Calculated properties

Calculations on Cu2SnS2Te (Imm2, no. 44) with PBEsol yield a unit cell volume of 264.0 Å³ and a number of formula units Z of 2. Calculations on RuIn3 (P42/mnm) with PET-OMAD-S (machine-learned potential) yield a unit cell volume of 352.1 Å³ and a number of atoms in the cell of 16. With r²SCAN, we obtain for YSc4AlN6 (C2/m) a unit cell volume of 276.9 Å³, a number of formula units Z of 2 and a volume per atom of 11.54 Å³. Calculations on Ir5Pt (Cmmm, no. 65) with HSE12s yield a unit cell volume (12 atoms) of 168.7 Å³. With rev-vdW-DF2, we obtain for ZrTaC2 (R-3m) a unit cell volume (hexagonal axes) of 143.6 Å³ and a number of formula units Z of 3. With r2SCAN+rVV10, we obtain for TlRuF6 (R-3) a unit cell volume (hexagonal axes, Z = 3) of 353.5 Å³ and a volume per atom of 14.73 Å³. Calculations on HfZr2TiO8 (Amm2, no. 38) with PBEsol yield a unit cell volume of 256.7 Å³ and a number of formula units Z of 2. With PBEsol, we obtain for Sc5GaTe4 (I4/m) a unit cell volume of 475.7 Å³, a number of formula units Z of 2 and a volume per atom of 23.79 Å³. Calculations on TiCoS2 (P-31m, no. 162) with r2SCAN+rVV10 yield a unit cell volume (Z = 3) of 180.0 Å³ and a volume per atom of 15.00 Å³. Calculations on Sc3Mn2Ag (P4/mmm, no. 123) with r²SCAN (remark: doubtful: it relaxed to a cell whose proportions differ from the given one's by over 8%) yield a unit cell volume (Z = 1) of 117.2 Å³ and a volume per atom of 19.54 Å³. With r2SCAN+rVV10, we obtain for B2 KCl (Pm-3m) a unit cell volume (2 atoms) of 51.98 Å³ and a volume per atom of 25.99 Å³. Calculations on InZrN2 (R-3m) with PBE yield a unit cell volume (hexagonal axes, Z = 3) of 165.0 Å³ and a volume per atom of 13.75 Å³. Calculations on BaTaCoO6 (P312) with PBEsol yield a unit cell volume (Z = 1) of 128.6 Å³. Calculations on marokite (CaMn2O4) with r2SCANh yield a unit cell volume (28 atoms) of 302.7 Å³. Calculations on TbGdFe8B2 (P6/mmm, no. 191) with PBE+U yield a unit cell volume (12 atoms) of 157.1 Å³ and a volume per atom of 13.09 Å³. Calculations on Ba2Cu2US5 (C2/m) with r²SCAN yield a unit cell volume (Z = 2) of 469.2 Å³.